{"formula": "V3CrO9", "sg": "C2/c", "xc": "r²SCAN+U shifted to the HSE06 gap", "refractive index at long wavelengths": 2.08, "electronic permittivity": 4.35, "refractive index at 589 nm": 2.18, "birefringence at long wavelengths": 0.039, "birefringence at 589 nm": 0.038, "Abbe number": 14}
{"formula": "MnSiF6", "sg": "R-3", "case": "evaluated at temperature T = 300 K", "xc": "r²SCAN+U", "cubic forces at classical thermal displacements percent of harmonic": 15, "four phonon percent of heat carrying phonons scattering": 24, "tunnelling percent of conductivity": 8}
{"formula": "In2Zn9Ba3", "sg": "Immm", "xc": "r2SCAN", "states at the Fermi level [per eV per atom]": 0.46}
{"formula": "LaCa6Te8", "sg": "Fm-3m", "xc": "r²SCAN+rVV10", "plasma frequency [eV]": 1.42, "rms Fermi velocity [×10⁵ m/s]": 2.21, "resistivity times mean free path [×10⁻¹⁶ Ω m²]": 59.0}
{"formula": "ZnPtCa", "sg": "Cmcm", "xc": "r2SCAN", "permittivity at 633 nm (ε1)": -8.0, "permittivity at 633 nm (ε2)": 9.9}
{"formula": "LaKO2", "sg": "R-3m", "xc": "r²SCAN+D3(BJ)", "mean electron mass [m_e]": 0.81}
{"formula": "Pt5MgP", "sg": "P4/mmm", "case": "(100) slab, top layer half a plane of MgPt2, then Pt3P", "xc": "r2SCAN", "outer atoms move out from slab middle (Mg) [Å]": -0.20, "outer atoms move out from slab middle (Pt) [Å]": -0.17}
{"formula": "CrNiTe4", "sg": "P2/m", "xc": "r²SCAN+rVV10", "resistivity times mean free path along worst axis [×10⁻¹⁶ Ω m²]": 48.7}
{"formula": "BaCa2PSb", "sg": "P4mm", "xc": "r2SCAN", "hole mass (harmonic mean over directions) [m_e]": 1.250}
{"formula": "ZrCuGeSb", "sg": "P4/nmm", "xc": "r2SCAN", "wavelength (dip in reflectance) [nm]": 440, "reflectance (dip in reflectance) [%]": 44}
{"formula": "MoAg2TlBr8", "sg": "P-1", "xc": "r²SCAN+U+rVV10", "mean spins with what they induce (Mo) [μB]": 3}
{"formula": "ZrNb2SeTe5", "sg": "P3m1", "case": "-1.2% isotropic strain within the (0001) plane", "xc": "r²SCAN+D3(BJ)", "density of states within about 0.2 eV of the Fermi level [states/eV per atom]": 0.606, "energy relative to the unstrained cell [meV/atom]": 2.753, "mean in-plane stress, positive in tension [GPa]": -1.405}
{"formula": "Sn2HfS6", "sg": "R-3", "case": "2 GPa", "xc": "optB88-vdW", "remark": "doubtful: the gap is so narrow that the bands may be crossed or inverted", "calculated band gap [eV]": 0.0}
{"formula": "Tb2CuS2O14Te2", "sg": "P-1", "xc": "r2SCAN", "elastic constant (C11) [GPa]": 129, "elastic constant (C12) [GPa]": 26.0, "elastic constant (C13) [GPa]": 42.6, "elastic constant (C22) [GPa]": 109, "elastic constant (C23) [GPa]": 40.8, "elastic constant (C33) [GPa]": 89.3}
{"formula": "Ga2Zn2O5", "sg": "R3m", "case": "evaluated at temperature T = 600 K", "xc": "r2SCAN", "cubic forces at classical thermal displacements percent of harmonic": 23, "four phonon percent of heat carrying phonons scattering": 14, "tunnelling percent of conductivity": 12}
{"formula": "Ca3Au", "sg": "Pnma", "xc": "r2SCAN", "states at Fermi level with spin-orbit coupling [per eV per atom]": 0.87}